Computed values

Compound, Space group, Theory, Energy of mixing from SnGe and SnSi in the Imm2 structure [meV/atom]
monoclinic Sn6SiGe5, Cm, r2SCAN+D3(BJ), -1.412